Calculated properties

## MgMnTeO6 [P312]
HSE06 results
remark: not the ground state
magnetic moment: 3.00 μB per formula unit

## Co5PdSe8 [F-43m]
r²SCAN results
magnetic moment: 1.17 μB/formula unit

## Fe9Co2Mn [P4/mmm]
r²SCAN results
remark: another spin order may be lower
net magnetic moment: 31.07 μB per formula unit

## SnSi2O5 [C2/c]
r²SCAN results
magnetic moment: 0.00 μB/formula unit

## RbHIBr [R3m]
r2SCAN+rVV10 results
magnetic moment: 0.00 μB per formula unit

## K2Na2SiSe4 [P-4]
r2SCAN+rVV10 results
total magnetic moment: 0.00 μB per formula unit

## palladinite (PdO)
GGA-PBE results
magnetic moment: 0.00 μB/formula unit

## LiTiPdIn [F-43m]
r²SCAN results
total spin moment: 0.00 μB/formula unit

## WO2F [Imma]
r2SCAN+rVV10 results
magnetic moment per formula unit: 0.00 μB

## Ni3CuGa6 [P3m1]
r²SCAN results
net magnetic moment: 0.00 μB per formula unit

## Hf6C [P-31m]
LDA results
magnetic moment per formula unit: 0.00 μB

## MnFe5Co6 [Cmmm]
HSE06 results
remark: another spin order may be lower
total spin moment: 29.33 μB per formula unit

## B-Ta2O5
r²SCAN results
total spin moment: 0.00 μB per formula unit

## InAl31N32 [P-43m]
r²SCAN results
magnetic moment per formula unit: 0.00 μB

## Mn3Fe9Co2Ni [Cm]
HSE06 results
remark: another spin order may be lower
magnetic moment: 40.24 μB/formula unit

## Ir6AgNi [P-6m2]
LDA results
remark: another spin order may be lower
net moment: 1.1 μB/formula unit

## LuMnNi4In2 [R-3m]
GGA-PBE results
remark: another spin order may be lower
net magnetic moment: 4.25 μB per formula unit

## SmSI [R-3m]
LDA (VWN) results
remark: other calculations of this phase find no net moment
total magnetic moment: 5.00 μB per formula unit

## Li2TaNbO4 [Pmma]
r²SCAN results
total magnetic moment: 0.00 μB per formula unit

## CeFeB4 [Cmmm]
r²SCAN results
magnetic moment: 0.00 μB per formula unit

## BaAl2ThO6 [P4/mmm]
r²SCAN results
magnetic moment per formula unit: 0.00 μB

## K4Li2Ba3Mg3H18 [P-3m1]
r²SCAN results
total spin moment per formula unit: 0.00 μB

## Ce2YLuO6 [Pm]
r²SCAN results
remark: another spin order may be lower
magnetic moment per formula unit: 2.0 μB

## PdCd7P16 [P1]
r2SCANh results
magnetic moment per formula unit: 0.00 μB

## Hf4CrFe3 [P4/mmm]
WC results
remark: another spin order may be lower
total magnetic moment per formula unit: 1.39 Bohr magnetons

## Rb2MnHgCl6 [Fm-3m]
r²SCAN results
remark: not the ground state
net moment per formula unit: 5.0 μB

## BaFeO3 [I4/mcm]
r2SCAN+U results
total magnetic moment per formula unit: 4.0 μB

## RbCeSe2 [R-3m]
HSE06 results
remark: other calculations of this phase find no net moment
total spin moment: 1.0 μB/formula unit

## HfVS2Se2 [Cm]
rVV10 results
remark: another spin order may be lower
net moment: 1.07 μB/formula unit

## Nb3CoC3 [P4/mmm]
r²SCAN results
total spin moment: 1.11 μB/formula unit

## InTe [Pm-3m]
r²SCAN results
net magnetic moment: 0.00 μB per formula unit

## LuCuO3 [C2/m]
r2SCAN+U results
remark: the magnetic order is undecided
magnetic moment: 0.44 μB/formula unit